First-principles data

Within r2SCAN, NiSi(101)/Si(111) interface with Pt substituted for Ni (incorporated dose: 0.97x10^14 at/cm2) (remark: an idealized interface; this method failed its lab check) is found to have an interfacial segregation energy relative to bulk NiSi of -0.27 eV and an electron Schottky barrier height shift, doped minus undoped of -0.01 eV.
Within HSE06, As in place of Si at the interface of Pt2Si(001) on Si(001) (1.69×10¹⁴ per cm²) (remark: the contact is strongly strained; an idealized interface; the same calculation in r2SCAN failed its lab check) is found to have an energy change on moving the impurity from bulk silicon to the interface of -0.30 eV, an interfacial segregation energy relative to bulk Pt2Si of -1.45 eV and an E(impurity in Pt2Si) − E(impurity in Si) of 1.15 eV.